First-principles data

According to r²SCAN, initial state alone, Li4UO5 (space group I4/m) (element: O) has a mean initial-state estimate of the O 1s binding energy of 526.67 eV and a range of the initial-state estimates of O 1s over the sites of 0.14 eV.